BaCl6CsIn (P-31c) was studied in r2SCAN+rVV10, where its electric field gradient (EFG) Vzz at cesium nuclei equals 1.29 ×10²¹ V/m², its η of the EFG at Cs equals 0.00, its absolute value of eQV_zz/h at the cesium nucleus equals 0.107 MHz, its highest-frequency Cs NQR line equals 0.023 MHz, its electric field gradient (EFG) Vzz at barium nuclei equals 7.80 ×10²¹ V/m² and its η of the EFG at Ba equals 0.00. AlGeO5Y (Pbam) was studied in r²SCAN, where its electric field gradient (EFG) Vzz at germanium nuclei equals 4.21 ×10²¹ V/m², its η of the EFG at Ge equals 0.23, its absolute value of eQV_zz/h at the germanium nucleus equals 20.0 MHz and its highest-frequency Ge NQR line equals 3.31 MHz. Within r²SCAN, Ba3Cl2Dy2O5 (I4/mmm) is found to have an electric field gradient (EFG) Vzz at chlorine nuclei of 1.01 ×10²¹ V/m², a η of the EFG at Cl of 0.00, an absolute value of eQV_zz/h at the chlorine nucleus of 2.00 MHz and a highest-frequency Cl NQR line of 1.00 MHz. Within r²SCAN, MgO8S2Tl (R-3) is found to have an electric field gradient (EFG) Vzz at sulfur nuclei of 0.86 ×10²¹ V/m², a η of the EFG at S of 0.30, an absolute value of eQV_zz/h at the sulfur nucleus of 1.45 MHz and a highest-frequency S NQR line of 0.733 MHz. Within r²SCAN, TaMn2Pt (P4/mmm) is found to have an electric field gradient (EFG) Vzz at tantalum nuclei of 3.19 ×10²¹ V/m², a η of the EFG at Ta of 0.00, an absolute value of eQV_zz/h at the tantalum nucleus of 245 MHz, a highest-frequency Ta NQR line of 52.4 MHz and an electric field gradient (EFG) Vzz at manganese nuclei of -1.28 ×10²¹ V/m². MgPtGe2 (Cmcm) was studied in r²SCAN, where its electric field gradient (EFG) Vzz at magnesium nuclei equals 2.32 ×10²¹ V/m², its η of the EFG at Mg equals 0.98, its absolute value of eQV_zz/h at the magnesium nucleus equals 11.1 MHz, its highest-frequency Mg NQR line equals 2.96 MHz, its electric field gradient (EFG) Vzz at germanium nuclei equals 4.99 ×10²¹ V/m² and its η of the EFG at Ge equals 0.12. MgRh8 (I4/mmm) was studied in r²SCAN, where its electric field gradient (EFG) Vzz at magnesium nuclei equals 0.12 ×10²¹ V/m², its η of the EFG at Mg equals 0.00, its absolute value of eQV_zz/h at the magnesium nucleus equals 0.561 MHz and its highest-frequency Mg NQR line equals 0.168 MHz. PbCl2-type Cl2Sn was studied in r2SCAN+rVV10, where its electric field gradient (EFG) Vzz at tin nuclei equals -8.10 ×10²¹ V/m² and its η of the EFG at Sn equals 0.67. CaI8K3Tl3 (R-3m) was studied in r2SCAN+rVV10, where its electric field gradient (EFG) Vzz at calcium nuclei equals -0.036 ×10²¹ V/m², its η of the EFG at Ca equals 0.00, its absolute value of eQV_zz/h at the calcium nucleus equals 0.036 MHz and its highest-frequency Ca NQR line equals 0.008 MHz. Within r²SCAN, CS2Sc3 (C2/m) is found to have an electric field gradient (EFG) Vzz at carbon nuclei of 0.02 ×10²¹ V/m². SrCu4SbP2 (P4/mmm) was studied in r²SCAN, where its electric field gradient (EFG) Vzz at phosphorus nuclei equals 3.72 ×10²¹ V/m² and its η of the EFG at P equals 0.00. K2Te6UY2 (C2/m) was studied in r2SCAN+rVV10, where its electric field gradient (EFG) Vzz at potassium nuclei equals -0.83 ×10²¹ V/m², its η of the EFG at K equals 0.05, its absolute value of eQV_zz/h at the potassium nucleus equals 1.21 MHz, its highest-frequency K NQR line equals 0.606 MHz, its electric field gradient (EFG) Vzz at yttrium nuclei equals 0.138 ×10²¹ V/m² and its η of the EFG at Y equals 0.40. Within r²SCAN, Ge2Rh3Zr (P6_3/mmc) is found to have an electric field gradient (EFG) Vzz at zirconium nuclei of -4.86 ×10²¹ V/m², a η of the EFG at Zr of 0.00, an absolute value of eQV_zz/h at the zirconium nucleus of 20.7 MHz, a highest-frequency Zr NQR line of 6.20 MHz, an electric field gradient (EFG) Vzz at germanium nuclei of 6.91 ×10²¹ V/m² and a η of the EFG at Ge of 0.00. Ba2SnTe5 (Pnma) was studied in r2SCAN+rVV10, where its electric field gradient (EFG) Vzz at barium nuclei equals -1.12 ×10²¹ V/m², its η of the EFG at Ba equals 0.79, its absolute value of eQV_zz/h at the barium nucleus equals 6.38 MHz, its highest-frequency Ba NQR line equals 3.51 MHz, its electric field gradient (EFG) Vzz at tin nuclei equals -11.7 ×10²¹ V/m² and its η of the EFG at Sn equals 0.18. Within r²SCAN, Ag2O12P4Sr (P4/nbm) is found to have an electric field gradient (EFG) Vzz at silver nuclei of 9.05 ×10²¹ V/m², a η of the EFG at Ag of 0.71, an electric field gradient (EFG) Vzz at strontium nuclei of 0.88 ×10²¹ V/m², a η of the EFG at Sr of 0.00, an absolute value of eQV_zz/h at the strontium nucleus of 6.49 MHz and a highest-frequency Sr NQR line of 1.08 MHz. O6Sb2Sr (P6_3/mcm) was studied in r²SCAN, where its electric field gradient (EFG) Vzz at strontium nuclei equals -5.16 ×10²¹ V/m², its η of the EFG at Sr equals 0.00, its absolute value of eQV_zz/h at the strontium nucleus equals 38.0 MHz, its highest-frequency Sr NQR line equals 6.34 MHz, its electric field gradient (EFG) Vzz at antimony nuclei equals 3.95 ×10²¹ V/m² and its η of the EFG at Sb equals 0.00.